Calculated properties

Pd<sub>3</sub>PtAg (C2/m, monoclinic) / r2SCAN meta-GGA / Fermi-level DOS including spin-orbit effects 1.17 per eV per atom
Rh<sub>5</sub>Ir<sub>4</sub>Zn (P4/mmm, tetragonal) / r2SCAN meta-GGA / Fermi-level DOS including spin-orbit effects 1.02 per eV per atom / atomization energy per atom with SOC 5.42 eV/atom